Computed values

According to r²SCAN, Ti7In2B12 in P-6m2, No. 187 has a unit cell volume of 215.2 Å³ and a number of formula units Z of 1.

At the r²SCAN level, Hf2N2Te in Immm, No. 71 shows a unit cell volume of 190.9 Å³, a number of atoms in the cell of 10 and a volume per atom of 19.09 Å³.

At the GGA-PBEsol level, Cs2RhI5 in P4/mmm, No. 123 shows a unit cell volume of 343.6 Å³, a number of formula units Z of 1 and a volume per atom of 42.94 Å³.

At the r²SCAN level, hexagonal sodium bismuthide in P63/mmc, No. 194 shows a unit cell volume (Z = 2) of 245.8 Å³.

According to GGA-PBE, Zr2CN in P4/mmm, No. 123 has a unit cell volume (Z = 1) of 50.30 Å³ and a volume per atom of 12.57 Å³.

At the r²SCAN level, Cs3Au3P2 in R-3m, No. 166 shows a unit cell volume (hexagonal axes) of 784.3 Å³ and a number of formula units Z of 3.

At the GGA-PBE level, Hf3ZrO8 in I-42m shows a unit cell volume of 271.3 Å³ and a number of atoms in the cell of 24.

At the r²SCAN level, ZrAg3Si in C2/m, No. 12 shows a unit cell volume of 2795 Å³ and a number of atoms in the cell of 160.

At the GGA-PBE level, K2Se3 in Cmc21 shows a unit cell volume of 632.6 Å³, a number of atoms in the cell of 20 and a volume per atom of 31.63 Å³.

At the r²SCAN level, GaTiF7 in Imma, No. 74 shows a unit cell volume of 502.6 Å³ and a number of formula units Z of 4.

According to r²SCAN, Pt3C in C2/m, No. 12 has a unit cell volume (Z = 40) of 2264 Å³.

According to GGA-PBEsol, Ru3RhCo2Al6 in Cmmm, No. 65 has a unit cell volume of 303.9 Å³ and a number of atoms in the cell of 24.

According to LDA, Na3MoO3F3 in R3, No. 146 has a unit cell volume (hexagonal axes) of 367.1 Å³ and a number of formula units Z of 3.

According to PET-OMat-S (machine-learned potential), Y3AlN in Pm-3m has a unit cell volume of 108.8 Å³ and a number of atoms in the cell of 5.

According to r²SCAN, La4O5S in P-3m1 has a unit cell volume of 180.7 Å³ and a number of formula units Z of 1.

At the SevenNet-l3i5 (machine-learned potential) level, CsAg2Br2Cl in Ama2, No. 40 shows a unit cell volume of 864.1 Å³ and a number of atoms in the cell of 24.

At the GGA-PBEsol level, SrPt2Al2 in I4/mmm, No. 139 shows a unit cell volume (Z = 2) of 194.6 Å³.

According to PBE+D2, SrH2 (strontium hydride) in Fm-3m, No. 225 has a unit cell volume (Z = 4) of 196.0 Å³.

According to TM, RuSi2 in I4/mcm, No. 140 has a unit cell volume of 166.0 Å³ and a number of formula units Z of 4.

At the r²SCAN+rVV10 level, MgSnSeTe in P3m1 shows a unit cell volume (8 atoms) of 252.9 Å³ and a volume per atom of 31.61 Å³.

At the r²SCAN+U level, Mg2Ni3F12 in R-3, No. 148 shows a unit cell volume (hexagonal axes, 51 atoms) of 563.0 Å³.

According to r²SCAN, LiAg3 in I4/mmm, No. 139 has a unit cell volume (8 atoms) of 132.4 Å³.

At the r²SCAN+rVV10 level, Sc3P2 in Pnma, No. 62 shows a unit cell volume of 375.2 Å³, a number of atoms in the cell of 20 and a volume per atom of 18.76 Å³.

At the GGA-PBEsol level, PtCoNi2Ge4 in Pm, No. 6 shows a unit cell volume of 110.1 Å³, a number of formula units Z of 1 and a volume per atom of 13.76 Å³.